With HSE06, we obtain for tetragonal LaRh2B2C (I4/mmm) a lowest zone-center optical phonon frequency (negative if imaginary) of 109.9 cm^-1. With PET-OMat-S (machine-learned potential), we obtain for trigonal AgZn2 (P-3m1) (at the lattice parameters of PtZn2) a lowest zone-center optical phonon frequency (negative if imaginary) of 78.46 cm^-1. With r2SCAN, we obtain for cubic TiTaCr4 (F-43m) a lowest zone-center optical phonon frequency (negative if imaginary) of 178.6 cm^-1. With HSEsol, we obtain for tetragonal NbPt2 (I4/mmm) a lowest zone-center optical phonon frequency (negative if imaginary) of 119.1 cm^-1. With PBEsol, we obtain for monoclinic PdAlTe4 (C2/m) a lowest zone-center optical phonon frequency (negative if imaginary) of 59.79 cm^-1. With PET-OMat-S (machine-learned potential), we obtain for monoclinic MoCr5 (C2/m) a lowest zone-center optical phonon frequency (negative if imaginary) of 165.5 cm^-1. Calculations on Nb5In (P-62m) with PET-OMat-S (machine-learned potential) yield a lowest zone-center optical phonon frequency (negative if imaginary) of -63.03 cm^-1. Calculations on rhombohedral PtN2O2 (R-3m) with rev-vdW-DF2 yield a lowest zone-center optical phonon frequency (negative if imaginary) of 57.22 cm^-1. Calculations on cubic TiZn6Rh (Fm-3m) with PET-OMat-S (machine-learned potential) yield a lowest zone-center optical phonon frequency (negative if imaginary) of 85.58 cm^-1. With r2SCAN, we obtain for cubic TaNiSi (F-43m) (at a pressure of 20 GPa) a lowest zone-center optical phonon frequency (negative if imaginary) of 276.9 cm^-1. With PBEsol, we obtain for cubic Rb2NaCaF6 (Fm-3m) (at a pressure of 6 GPa) a lowest zone-center optical phonon frequency (negative if imaginary) of -62.44 cm^-1. With optB88-vdW, we obtain for rhombohedral CsLi2ScBr6 (R-3) a lowest zone-center optical phonon frequency (negative if imaginary) of 37.59 cm^-1.